Calculated properties

| compound | space group | case | theory | result |
|---|---|---|---|---|
| GeBi2Te4 | R3m, rhombohedral | isolated sheet, thickness of 2 layers | rVV10 | cleaving energy 0.50 J/m2 |
| Tl3VO4 | Imm2, orthorhombic | - | r2SCAN+rVV10 | calculated min. direct gap 2.73 eV |
| AlHO | I4/mmm, tetragonal | - | r2SCAN | crystal density 2.63 g/cm³; ΔE vs. competing phases 53 meV per atom; E_coh 4.74 eV atom⁻¹ |
| bulk Janus 2H-MoSSe | - | -1% isotropic strain within the (0001) plane | rev-vdW-DF2 | calculated smallest direct gap 1.658 eV |
| wurtzite AlP | P63mc, hexagonal | - | PBEsol | cell volume per atom 20.5 Å3/atom |
| NaTl2AlF6 | Fm-3m, cubic | - | r2SCAN+rVV10 | calculated min. direct gap 4.83 eV |
| Pa3Os2RhP3 | I41md, tetragonal | - | r2SCAN | crystal density 12.62 g/cm³; E_coh 6.70 eV atom⁻¹; density of states at the Fermi energy 0.929 per eV per atom |
| CsTaCl6 | P312 | - | r2SCAN | crystal density 2.89 g/cm³; ΔE vs. competing phases 57 meV per atom; E_coh 3.86 eV atom⁻¹ |
| RbTaB6O12 | P213, cubic | - | HSE06 | calculated min. direct gap 6.44 eV |
| T2-MgAl2C2 | - | - | r2SCAN | crystal density 2.98 g/cm³; E_coh 5.01 eV atom⁻¹ |
| TiCd | P4/nmm, tetragonal | - | r2SCAN | density of states N(E) averaged over approximately E_F ± 0.2 eV 0.550 states/eV per atom; isotropically averaged Drude plasma energy 4.268 eV; intraband plasma energy for polarisation parallel to the basal plane 4.486 eV; ħω_p,c 3.794 eV; orientation-averaged ρλ product 15.78 10⁻¹⁶ Ω m²; basal-plane ρλ 13.99 10⁻¹⁶ Ω m² |
| TiSiC2 | P-4m2, tetragonal | -0.8% isotropic strain within the (110) plane | PBEsol on HSE06 bands + SOC | average hole mobility in the strained plane at 300 K 184.9 cm²/Vs |
| CaCP2 | R-3m, rhombohedral | - | PBEsol | wavenumber of the lowest-lying optical phonon at the Brillouin zone centre (negative if imaginary) 133.9 cm⁻¹ |
| Sc3AlCl3 | Pm-3m | - | r2SCAN+rVV10 | enthalpy of formation -1.49 eV atom⁻¹ |
| Ra2SrI6 | Immm, orthorhombic | - | r2SCAN+rVV10 | calculated VBM–CBM gap 3.86 eV |
| spinel CdIn2S4 | - | - | r2SCAN+rVV10 | −ΔE_rxn for O2 uptake 3.97 eV per molecule; relative mass taken up as O2 in the first step 54.4 % |